Simulation summary

RbIrPbH6 (space group P63mc)
functional: G₀W₀@r2SCAN (with r2SCAN's spin-orbit coupling added)
calculated spin-orbit-corrected G0W0 minimum direct gap: 3.29 eV
lowest direct bandgap relative to the fundamental bandgap (one-shot GW with spin-orbit interaction): 0.04 eV

Ca2ScNbO6 (space group C2/m)
functional: G₀W₀@r2SCAN (with r2SCAN's spin-orbit coupling added)
calculated spin-orbit-corrected G0W0 minimum direct gap: 5.25 eV
lowest direct bandgap relative to the fundamental bandgap (one-shot GW with spin-orbit interaction): 0.05 eV

CsAsH₂ (space group Cmcm, No. 63)
functional: G₀W₀@r2SCAN (with r2SCAN's spin-orbit coupling added)
calculated spin-orbit-corrected G0W0 minimum direct gap: 3.62 eV
lowest direct bandgap relative to the fundamental bandgap (one-shot GW with spin-orbit interaction): 0.36 eV

Bi₂Si₂O₇ (space group P1̄, No. 2)
functional: G₀W₀@r2SCAN (with r2SCAN's spin-orbit coupling added)
calculated spin-orbit-corrected G0W0 minimum direct gap: 5.21 eV
lowest direct bandgap relative to the fundamental bandgap (one-shot GW with spin-orbit interaction): 0.06 eV